MgZnS2 [No. 33], temperature: 300, grain: 20, mass of: Zn, mass: 24.3 / Boltzmann equation in the hybrid HSE06, with Zn's mass set to 24.3 / average lattice thermal conductivity at 300 K for a grain size of 20 nm (BTE, HSE06, atomic mass of one element changed) 6.69 W/(m K)